First-principles data

Calculations on Dion–Jacobson layered perovskite RbNaCa2Nb4O13 with r2SCAN yield a heat of formation of -2.94 eV per atom. Calculations on EuAu3(CN)6·3H2O (P63/mcm, No. 193) with r²SCAN+rVV10 yield a magnitude of ms(Eu) with SOC of 6.12 μB and a total spin magnetization with SOC of 6.23 μB per formula unit. Calculations on ZrRh3(111) (Pm-3m) on AlN(11-20) (P63mc) with r²SCAN+rVV10 with HSE06 band edges (remark: this method failed a lab check: a barrier's change between two metals on one substrate) yield a barrier height ΦBn of 3.07 eV and a barrier height ΦBp of 2.57 eV. With HSE06+BSE, we obtain for CuC4N3 (Ima2, No. 46) an exciton binding energy (lowest direct state) of 1.331 eV, a lowest bright exciton energy of 3.287 eV and a refractive index at λ = 589 nm from the Bethe–Salpeter equation of 2.241.